DFT results

Ni2AuAl intermetallic (space group #216) was studied in DFT (LDA), where its calculated E_g equals 0.00 eV.

Within hybrid DFT (HSE06), Rb5GeP3 (space group #62) is found to have a calculated E_g of 1.46 eV.

Within MVS, Hf3In2 intermetallic (space group #166) (at a pressure of 2 GPa) is found to have a calculated E_g of 0.00 eV.

Cd3STe2 (space group P3m1) was studied in hybrid DFT (HSE06), where its calculated E_g equals 0.99 eV.

cadmium aluminum bromide (CdAl2Br8) (space group #12) was studied in hybrid DFT (HSE06), where its calculated E_g equals 4.35 eV.

rhombohedral Al4C3 (space group #166) (-1.5% isotropic strain within the (11-20) plane) was studied in hybrid DFT (HSE06), where its calculated E_g equals 1.94 eV. In the lab, unstrained Al4C3 (R-3m) shows a band gap of 3.0 eV (approximate value).

Within DFT-PBEsol, RbKPb2S3 (space group Cm) is found to have a calculated E_g of 1.21 eV.

Within hybrid DFT (HSE06), barium lanthanum tungsten oxide (Ba2LaWO6) (space group #14) is found to have a calculated E_g of 0.84 eV.

Within hybrid DFT (HSE06), In3P6N13 (space group R3m) is found to have a calculated E_g of 3.87 eV.

MoO2I2 (space group #15) was studied in hybrid DFT (HSE06) (remark: doubtful), where its calculated E_g equals 0.24 eV.

Ba2Mg3GaSn4 intermetallic (space group #115) was studied in DFT (r2SCAN), where its calculated E_g equals 0.00 eV.

Na3AuO2 (space group Ibam) was studied in evGW0, where its calculated E_g equals 3.52 eV.